{"formula": "Hf5CuSn3", "sg": "P63/mcm, No. 193", "xc": "DFT (PBEsol)", "ρ [g/cc]": 12.16, "density of states at the Fermi energy [per eV per atom]": 0.77}
{"formula": "NaYS2", "sg": "R-3m, No. 166", "case": "temperature: 300", "xc": "Boltzmann equation in r2SCAN", "orientationally averaged κ_lat at room temperature from r2SCAN [W/(m K)]": 4.7, "lowest principal lattice thermal conductivity at room temperature from the phonon Boltzmann equation with r2SCAN force constants [W/(m K)]": 2.41, "κ_L,max/κ_L,min at room temperature (r2SCAN, BTE)": 2.45, "average frequency-normalised phonon linewidth at room temperature (Boltzmann transport, r2SCAN) [%]": 1.6, "wave-like tunneling fraction of the lattice thermal conductivity at room temperature from the Boltzmann transport equation with r2SCAN [%]": 2}
{"formula": "β-LiAl", "sg": "Fd-3m", "case": "+1.5% uniaxial strain along [111]", "xc": "PW91", "density of states within about 0.2 eV of the Fermi energy [states/eV per atom]": 0.173, "Fermi velocity averaged over the Fermi surface [10⁵ m/s]": 5.556, "free-carrier plasma energy averaged over all directions [eV]": 2.891, "bare c-axis plasma frequency ω_p,c [eV]": 3.292, "(ρλ)_avg over directions [10⁻¹⁶ Ω m²]": 35.09, "resistivity–mean free path product in the basal plane [10⁻¹⁶ Ω m²]": 41.07}
{"formula": "1T-HfS2", "case": "isolated sheet, number of layers: 3", "xc": "PBE+D3(BJ)", "energy of cleavage [J/m^2]": 0.42}
{"formula": "LaCo2B3", "sg": "I4/mmm, No. 139", "xc": "DFT (r2SCAN)", "largest atomic magnetic moment [μB]": 1.30, "saturation magnetic polarisation J_s [T]": 0.00, "magnitude of the spin polarization at the Fermi level [%]": 0.0, "E(lowest non-FM order) − E(FM) [meV per magnetic atom]": -41}
{"formula": "ZnPoO3", "sg": "P4mm, No. 99", "xc": "r2SCAN+D4", "ρ [g/cc]": 8.24}
{"formula": "LiTaOCl4", "sg": "I-4, No. 82", "xc": "hybrid DFT (HSE06)", "theoretical smallest direct band-gap energy E_g,dir [eV]": 4.23}
{"formula": "Li21Nb3Cu2Te4", "sg": "P4/nmm, No. 129", "case": "non-spin-polarized", "xc": "DFT (r2SCAN)", "ρ [g/cc]": 2.83, "atomization energy per atom [eV per atom]": 2.75, "density of states at the Fermi energy [per eV per atom]": 0.328}
{"formula": "SnGeO4", "sg": "I41md", "xc": "DFT (PBEsol)", "mean atomic volume [Å³ per atom]": 10.8}
{"formula": "MnSiO3", "sg": "R-3, No. 148", "xc": "r2SCAN+U", "E_f [eV per atom]": -2.60, "measured": "MnSiO3 (P-1): formation enthalpy = -1320.9 kJ/mol (298 K)"}
{"formula": "Na3PO4", "sg": "Cmcm, No. 63", "xc": "a learned potential, on a structure that the potential relaxed and DFT didn't", "volume of the MLFF-optimized structure without DFT optimization [Å³ per atom]": 12.18, "MLFF formation energy E_form of the MLFF-optimised structure without DFT re-optimisation [eV per atom]": -2.428, "ML-potential decomposition energy (negative if stable, structure relaxed by the potential and not by DFT) [meV atom⁻¹]": 51, "measured": "Na3PO4 (tetragonal, P-421c): formation enthalpy = -1917 kJ/mol (298 K)"}
{"formula": "antifluorite Na2Se", "sg": "Fm-3m, No. 225", "case": "uniaxial strain ε = +1.5% along [001]", "xc": "DFT (PBEsol)", "theoretical minimum vertical band gap [eV]": 1.977}
{"formula": "Y3Mg3AlSi2", "sg": "P-62m", "xc": "DFT (r2SCAN)", "mean atomic volume [Å³ per atom]": 22.1}
{"formula": "palmierite-type Ba3Nb2O8", "xc": "hybrid DFT (HSE06)", "theoretical smallest direct band-gap energy E_g,dir [eV]": 6.22}
{"formula": "Rb3In2P3", "sg": "P-62m, No. 189", "xc": "r2SCAN+rVV10", "E_f [eV per atom]": -0.42}
{"formula": "ordered Na0.5Li0.5N3", "sg": "P-1, No. 2", "xc": "DFT (r2SCAN)", "clamped-ion permittivity ε_∞ computed with the r2SCAN functional": 2.57}